MgSbO₂Cl in P2₁/m, No. 11 by r2SCAN+rVV10 → electron mass (along b) 0.55 m_e, electron mass (at 21° from a) 0.94 m_e, electron mass (at 11° from [101]) 1.7 m_e
scandium tungsten boride ScW₂B₄ in Immm, No. 71 by r²SCAN → net magnetic moment 0.00 μB/atom
intermetallic YPd₁₄Bi in P4/mmm, No. 123 by r²SCAN → resistivity times mean free path along worst axis 15.4 ×10⁻¹⁶ Ω m²
SrSbO2Te in Cmcm by HSE06 → theoretical band gap 0.45 eV
calcium yttrium tin oxide CaY₂SnO₆ in R3, No. 146, +1.5% (101̄0) biaxial strain by optB86b-vdW → theoretical band gap 3.58 eV
Ga₂AlN₂P in Imm2, No. 44 by RPA@r2SCAN → formation energy -0.63 eV/atom
LaEuI4 in C2/c by r2SCAN+rVV10 → density 5.79 g/cm³
In2IrO6 in P42/mnm by r²SCAN → volume 12.3 Å³/atom